At the HSE06+D3 level, C2SF13As (P2_1/c, no. 14) shows a computed min. direct gap of 6.46 eV, a calculated density of 2.63 g/cc and a ΔE vs. competing phases of 160 meV/atom.

According to DFT-r2SCAN, TiPrN2 (Pmmn, no. 59) has a modulus of elasticity in shear of 96.6 GPa and a Young's modulus E of 245 GPa.

At the r²SCAN+rVV10 level, YGaI4 (C2/m) shows a m_h* (14° from c) of 0.35 m_0, a hole eff. mass (b direction) of 0.63 m_0 and a hole effective mass m_h* at 14° from the (100) normal of 1.1 m_0.

At the DFT-PBEsol level, Zn3Sn3SeTe5 (P2/m, no. 10) (cell parameters taken from Pb3Zn3SeTe5) shows a computed energy band gap of 0.0 eV.

At the HSE06 + spin-orbit coupling level, n-type conduction in VAgOF4 (P2_1/c, no. 14) (remark: The electrons are so heavy that they may hop rather than move in bands, which the calculation assumes) shows a (PF/τ)_max (300 K) of 2.7 ×10¹⁰ W/(m K² s), a (PF/τ)_max (600 K) of 1.7 ×10¹⁰ W/(m K² s) and a (PF/τ)_max (900 K) of 1.2 ×10¹⁰ W/(m K² s).

According to DFT-r2SCAN, InTl3F6 (Fm-3m, no. 225) has a slope of E_g versus pressure of -118 meV/GPa, a computed derivative of the band gap with respect to ln V of 4.85 eV, a computed volume deformation potential of the minimum direct band gap of 5.11 eV and a bulk modulus of 41.1 GPa.

According to r²SCAN with HSE06 band edges, Br at the Se position in CuYSe2 (C2/m, no. 12) (4i site at (0.38, 0, 0.71)) has a (0/+) donor level above the valence band of 1.91 eV and a (0/+) donor level below the conduction band of 0.06 eV.

According to DFT-r2SCAN, ordered Hf0.875Zr0.125O2 (P1, no. 1) has an electron effective mass of 3.20 m_0.

According to r²SCAN with HSE06 band edges, a native Ti interstitial in ordered Hf0.25Ti0.75O2 (P-1, no. 2) (defect formation energy minimized over growth conditions) (remark: further charges may be stable) has a charge-state +4 formation energy (E_F at the VB maximum) of -10.04 eV, a charge-state +3 formation energy (E_F at the VB maximum) of -7.64 eV and a charge-state +2 formation energy (E_F at the VB maximum) of -4.59 eV.

According to r²SCAN+rVV10, SOBr2 (Pca2_1, no. 29) has a S 3p PDOS per atom integrated over occupied states of 2.6, a VBM-referenced center of mass of the occupied S 3p partial DOS of -5.18 eV, a Br 4p PDOS per atom integrated over occupied states of 5.1, a VBM-referenced center of mass of the occupied Br 4p partial DOS of -1.29 eV, an O 2p PDOS per atom integrated over occupied states of 4.6 and a VBM-referenced center of mass of the occupied O 2p partial DOS of -3.79 eV.

At the r²SCAN, of the electrons alone, at long wavelengths level, SnZnTl2S4 (I-42m, no. 121) shows an optical anisotropy Δn of 0.205 and an index of refraction of 2.699.

According to r²SCAN+rVV10, Pt(111) on HfO2(001) (baddeleyite structure) (remark: this method failed a lab check: a work of adhesion's change between two substrates) has a reversible work per unit area to separate the interface into two free surfaces of 1.40 J/m2, a W_ad (capped at 2γ_metal) of 1.40 J/m2 and a contact angle θ of 110 degrees.

According to DFT-r2SCAN, Cr3Se3S (Cm) has a resistivity × MFP, worst axis of 84.3 ×10⁻¹⁶ Ω m² and a degree of transport spin polarisation of 100 %.

According to DFT-HSE06, the (010) surface of Hf6CoPd2 (Amm2) (6.9 Å film) has a computed energy band gap of 0.0 eV.

According to DFT-r2SCAN, RbSbB2O6 (Pmn2_1, no. 31) has a computed energy band gap of 3.7 eV.

According to r²SCAN+rVV10, AuBa8N2 (C2/m, no. 12) has an electric field gradient V_zz at N of 0.39 ×10²¹ V/m², a N quadrupolar asymmetry parameter η_Q of 0.85, an unsigned quadrupole coupling constant (QCC) of N of 0.194 MHz and a highest nuclear quadrupole resonance frequency of nitrogen of 0.187 MHz.